{"compound": "Be₃SiP₂Se₂", "space_group": "#115", "method": "r2SCAN meta-GGA", "cell volume [Å³]": 135.4, "number of atoms in the cell": 8, "volume per atom [Å³]": 16.93}
{"compound": "MgCdZn2O4", "space_group": "I-4m2", "method": "DFT (PBEsol)", "cell volume [Å³]": 169.2, "number of formula units Z": 2}
{"compound": "Zn₅Fe₁₈O₃₂", "space_group": "#82", "method": "r2SCAN+U", "cell volume [Å³]": 1209, "number of formula units Z": 2}
{"compound": "SnSb₂Te₃", "space_group": "#164", "method": "vdW-DF-cx", "cell volume (12 atoms) [Å³]": 373.3}
{"compound": "SrBi₂O₂F₄", "space_group": "#139", "method": "r2SCAN+rVV10", "cell volume (Z = 2) [Å³]": 275.2}
{"compound": "Ba₃Sr₄", "space_group": "#139", "method": "r2SCAN meta-GGA", "cell volume (Z = 2) [Å³]": 837.9}
{"compound": "Cu₃BiS₄", "space_group": "#215", "method": "r2SCAN meta-GGA", "cell volume (Z = 1) [Å³]": 161.8, "volume per atom [Å³]": 20.23}
{"compound": "Pt₃Sb₂", "space_group": "#72", "method": "optB86b-vdW", "cell volume (Z = 4) [Å³]": 387.8}
{"compound": "Pb2Sn4SSe5", "space_group": "Cm", "method": "r2SCAN meta-GGA", "cell volume (24 atoms) [Å³]": 673.3}
{"compound": "ordered NiGe₀.₅Si₀.₅", "space_group": "#25", "method": "MACE-MPA-0 (machine-learned potential)", "cell volume (4 atoms) [Å³]": 49.48}
{"compound": "zinc-blende ScN", "method": "DFT (PBE)", "cell volume [Å³]": 117.3, "number of formula units Z": 4}
{"compound": "CsRbPtH₂", "space_group": "#160", "method": "r2SCAN meta-GGA", "cell volume (hexagonal axes, Z = 3) [Å³]": 455.5, "volume per atom [Å³]": 30.36}
{"compound": "AlSb", "space_group": "P63/mmc", "method": "rMS-RPBEl", "cell volume (4 atoms) [Å³]": 94.06}
{"compound": "ZrOF2·2H2O", "space_group": "Pnnm", "method": "r2SCAN+rVV10", "cell volume [Å³]": 203.2, "number of formula units Z": 2}
{"compound": "FeV₁₅Si₈O₅₆", "space_group": "#146", "method": "r2SCAN meta-GGA", "cell volume (hexagonal axes) [Å³]": 3223, "number of formula units Z": 3}
{"compound": "Pb₂ZnSnS₄", "space_group": "#25", "method": "r2SCAN meta-GGA", "cell volume (8 atoms) [Å³]": 194.3, "volume per atom [Å³]": 24.29}